According to r2SCAN, HfNbRu$_{2}$ (P4/mmm, no. 123) has a mean ε2 over 800–2500 nm (interband only, no Drude term) of 30. At the r2SCAN level, $\mathrm{Ti_{i}}$ diffusion in zinc blende AlAs (+1 charge state, unpaired electrons: 3) shows a barrier to long-range migration in 3D of 1.96 eV. At the r2SCAN+rVV10 level, the Y$_{6}$RhTe$_{2}$(101) surface (Pnma, no. 62) (terminated by Y over half a plane of Y, Rh, Y, Te and Y) shows a Δz of surface Y (positive away from the slab center) of -0.32 Å. At the r2SCAN level, BaCa3S4 (P4/mmm) shows an electron effective mass m* of 0.45 m_0.